Compound; Space group; Case; Functional; Result; experimental value
monoclinic Ga2CuBa2; #12; -; r²SCAN; density 5.64 g/cm³; -
tetragonal W3Si2; #139; -; r²SCAN; "density 14.01 g/cm³; energy above competing phases 33 meV/atom; cohesive energy 6.81 eV/atom; states at Fermi level 0.38 per eV per atom"; -
rock-salt HfN; #225; no spin; r2SCAN+rVV10; "density 13.90 g/cm³; cohesive energy 7.76 eV/atom; states at Fermi level 0.294 per eV per atom"; HfN (Fm-3m): density = 14 g/cm³, cohesive energy = 371 kcal/mol
rhombohedral Mg2LiB4; #166; -; rev-vdW-DF2; "density 2.14 g/cm³; energy above competing phases 85 meV/atom; states at Fermi level 0.29 per eV per atom"; -
tetragonal ordered Cs2Te0.5S0.5; #119; -; r2SCAN+rVV10; "density 2.64 g/cm³; energy above competing phases 211 meV/atom; cohesive energy 2.51 eV/atom"; -
tetragonal Ni2PdCo3Fe6; #123; -; PBEsol; "density 8.983 g/cm³; mean distance to the nearest neighbour 2.446 Å; lattice constant a 2.638 Å; lattice constant c 19.54 Å; mean distance from the Co site to its 12 nearest neighbours 2.492 Å"; -
Ti3MnC2; P63/mmc; -; r²SCAN; "density 4.88 g/cm³; cohesive energy 6.11 eV/atom; states at Fermi level 0.55 per eV per atom"; -
Sr6SnSiO2; P4/mmm; 2 + 2 superlattice; r²SCAN; "density 4.430 g/cm³; mean distance to the nearest neighbour 2.747 Å; lattice constant a 5.091 Å; lattice constant c 20.38 Å; mean distance from Sn to its 12 nearest neighbours 3.624 Å; mean distance from Si to its 12 nearest neighbours 3.578 Å"; -
triclinic TcCCl7; #2; -; r2SCAN+rVV10; "density 2.78 g/cm³; energy above competing phases 8 meV/atom; cohesive energy 3.32 eV/atom"; -
tetragonal Cd9Pd2Sr; #141; -; r²SCAN; "density 8.42 g/cm³; energy above competing phases -8 meV/atom; cohesive energy 1.95 eV/atom; states at Fermi level 0.52 per eV per atom"; -
ThCr2Si2-type Co2ScSi2; -; -; r²SCAN; "density 5.43 g/cm³; energy above competing phases -58 meV/atom; cohesive energy 5.28 eV/atom; states at Fermi level 0.42 per eV per atom"; -
cubic Co5NiS8; #216; -; r²SCAN; density 4.92 g/cm³; -
hexagonal SrLiP; #194; -; r2SCAN+rVV10; "density 3.16 g/cm³; cohesive energy 3.53 eV/atom"; -
cubic Mn12Mo12C5; #216; -; r²SCAN; "density 8.41 g/cm³; energy above competing phases 56 meV/atom; cohesive energy 4.99 eV/atom; states at Fermi level 0.69 per eV per atom"; -
AuHfTiO5; P21/c; -; r2SCAN+U; "density 8.31 g/cm³; energy above competing phases 43 meV/atom"; -
orthorhombic BiBeHf; #63; -; r2SCAN+rVV10; "density 10.56 g/cm³; energy above competing phases -28 meV/atom; cohesive energy 4.66 eV/atom; states at Fermi level 0.32 per eV per atom"; -